Computed values

At the r²SCAN level, Th2O2S in P-3m1, no. 164 shows a unit cell volume of 364.2 Å³ and a number of atoms in the cell of 20.